Calculated properties

1. hexagonal AgCu₂Ga (P-6m2, No. 187): r²SCAN lowest q = 0 optical phonon frequency ν_opt (minus sign if imaginary) 61.88 cm⁻¹, αV/3 (300 K) 19.78 ppm/°C, linear thermal expansion coefficient perpendicular to the c axis at 300 K 19.95 ppm/°C, linear expansion coefficient α∥c at 300 K 19.43 ppm/°C, Grüneisen γ(300 K) 2.500, Cp at 300 K 101.12 J/(mol K)
2. wolframite-type ScNbO₄ (P2/c, No. 13): r²SCAN lowest q = 0 optical phonon frequency ν_opt (minus sign if imaginary) 140.3 cm⁻¹, αV/3 (300 K) 3.912 ppm/°C, Grüneisen γ(300 K) 0.783, Cp at 300 K 112.32 J/(mol K), entropy (298.15 K) 101.34 J/(mol K)
3. V2In (I4/mmm): GGA-PBEsol lowest q = 0 optical phonon frequency ν_opt (minus sign if imaginary) 163.4 cm⁻¹, αV/3 (300 K) 8.649 ppm/°C, Grüneisen γ(300 K) 1.508, Cp at 300 K 71.67 J/(mol K), entropy (298.15 K) 88.86 J/(mol K)
4. CaSb2 (Cmcm): GGA-PBEsol lowest q = 0 optical phonon frequency ν_opt (minus sign if imaginary) 43.38 cm⁻¹, αV/3 (300 K) 21.93 ppm/°C, Grüneisen γ(300 K) 2.009, Cp at 300 K 76.29 J/(mol K), entropy (298.15 K) 131.37 J/(mol K)